With DFT-PBEsol, we obtain for Cd₇S₂Se₂Te₃ (C2/m) a conventional cell volume of 660.4 Å³ and a number of formula units Z of 2.
With DFT-r2SCAN, we obtain for BaV2O6 (Pbcn) a volume of the conventional unit cell (36 atoms) of 481.7 Å³.
Calculations on RuIr (R-3m) with DFT-PBEsol yield a unit cell volume (hexagonal axes, 6 atoms) of 82.23 Å³.
With DFT (LDA), we obtain for Ba₂Fe₃LaO₉ (P3̄m1) a volume of the conventional unit cell (15 atoms) of 168.5 Å³.
With DFT-PBEsol, we obtain for AlLa₃ (Pm3̄m) a volume of the conventional unit cell of 116.7 Å³ and a number of formula units Z of 1.
With DFT-HSE06, we obtain for MgCd2ZnSe4 (Cm) a cell volume of 429.6 Å³ and a number of atoms in the cell of 16.
With r2SCAN+U, we obtain for CrO₆Sc₂Zn (P1) a volume of the unit cell of 220.6 Å³, a number of atoms in the cell of 20 and a volume per atom of 11.03 Å³.
Calculations on Ag₂K₈MoS₈ (C2) with DFT-r2SCAN yield a conventional cell volume (38 atoms) of 1224 Å³.
With BEEF-vdW, we obtain for GeHgIn₂Sr (I4mm) a cell volume of 289.6 Å³ and a number of formula units Z of 2.
Calculations on CuSiO3 (Pmma) with r2SCAN+U yield a unit cell volume of 115.7 Å³ and a number of atoms in the cell of 10.
Calculations on Sc4YAlN6 (C2/m) with SevenNet-l3i5 (machine-learned potential) yield a unit cell volume (Z = 2) of 279.6 Å³ and a volume per atom of 11.65 Å³.
Calculations on BaCa₄Cd (P4/mmm) with DFT-HSE06 yield a cell volume (Z = 1) of 252.0 Å³.
With PET-MAD-S 1.6 (machine-learned potential), we obtain for Al₁₀As₃Ga₂P₅Sb₄ (Cm) a volume of the unit cell (48 atoms) of 1148 Å³.
Calculations on Au₂CuZr (Pmmn) with DFT-r2SCAN yield a cell volume of 136.6 Å³, a number of atoms in the cell of 8 and a volume per atom of 17.07 Å³.
With r2SCAN+D3(BJ)-ATM, we obtain for Nb₂O₈ScY (P2) a conventional cell volume (12 atoms) of 141.9 Å³ and a volume per atom of 11.83 Å³.
With DFT-PBEsol, we obtain for SbSO (I4/mmm) a unit cell volume (12 atoms) of 205.5 Å³.
Calculations on Hf₃O₁₂Pb₄Ti (R3) with DFT-r2SCAN yield a volume of the conventional unit cell (hexagonal axes, 60 atoms) of 828.0 Å³.
With rev-vdW-DF2, we obtain for Br₆TlV (C2/m) a unit cell volume (16 atoms) of 513.9 Å³ and a volume per atom of 32.12 Å³.
Calculations on Ni₂B (dinickel boride) (Fm3̄m) with PET-OMat-S (machine-learned potential) yield a unit cell volume (12 atoms) of 114.2 Å³.
With DFT-r2SCAN, we obtain for AuCaN (P4₂/mmc) a cell volume V (6 atoms) of 105.1 Å³.
Calculations on BaCl₆Pd (R3̄m) with HSE06+D3 yield a unit cell volume (hexagonal axes) of 618.4 Å³ and a number of atoms in the cell of 24.
Calculations on TiMo3 (Immm) with DFT-PBEsol yield a volume of the unit cell (8 atoms) of 122.1 Å³.
With DFT-r2SCAN, we obtain for cubic perovskite rubidium magnesium trichloride a conventional cell volume of 125.4 Å³ and a number of atoms in the cell of 5.
With DFT-PBEsol, we obtain for BeCa₃Ge₆ (Pm) a cell volume V (10 atoms) of 220.5 Å³.